{"formula": "MnFeF5", "sg": "C2/c", "xc": "r2SCAN+U and HSE06", "ω_LO,max [cm-1]": 674}
{"formula": "MnTiTeO6", "sg": "P-31c, no. 163", "xc": "r2SCAN+U and HSE06", "ω_LO,max [cm-1]": 753}
{"formula": "chalcopyrite MgSiP2", "xc": "DFT-r2SCAN", "ω_LO,max [cm-1]": 521}
{"formula": "KAuS", "sg": "Cmcm, no. 63", "xc": "r2SCAN and r2SCAN+rVV10", "ω_LO,max [cm-1]": 349}
{"formula": "CuC4ONH7Cl", "sg": "C2/m, no. 12", "xc": "r2SCAN and r2SCAN+rVV10", "ω_LO,max [cm-1]": 3145}
{"formula": "rock-salt SrTe", "sg": "Fm-3m", "xc": "r2SCAN and r2SCAN+rVV10", "ω_LO,max [cm-1]": 167}
{"formula": "NaMnAsO4", "sg": "Pnma, no. 62", "xc": "r2SCAN+U and HSE06", "ω_LO,max [cm-1]": 894}
{"formula": "ZnBeTe2", "sg": "Pmn21, no. 31", "xc": "r2SCAN and r2SCAN+rVV10", "ω_LO,max [cm-1]": 487}
{"formula": "Ti3V2W(PO4)6", "sg": "R3, no. 146", "xc": "r2SCAN+U and HSE06", "ω_LO,max [cm-1]": 1224}
{"formula": "TlMnCl3", "sg": "Pnma, no. 62", "xc": "r2SCAN+U and HSE06", "ω_LO,max [cm-1]": 278}
{"formula": "PbFCl-type GdOCl", "xc": "r2SCAN and HSE06", "ω_LO,max [cm-1]": 566}
{"formula": "NaZnSiO3(OH)", "sg": "P212121", "xc": "DFT-r2SCAN", "ω_LO,max [cm-1]": 2924}
{"formula": "PdAs2O6", "sg": "P-31m, no. 162", "xc": "PBEsol+U", "ω_LO,max [cm-1]": 708}
{"formula": "Na3PaF8", "sg": "I4/mmm", "xc": "DFT-r2SCAN", "ω_LO,max [cm-1]": 516}
{"formula": "CsNbO3", "sg": "P21/c, no. 14", "xc": "DFT-r2SCAN", "ω_LO,max [cm-1]": 870}
{"formula": "La3Si6N11", "sg": "P4bm, no. 100", "xc": "DFT-r2SCAN", "ω_LO,max [cm-1]": 1163}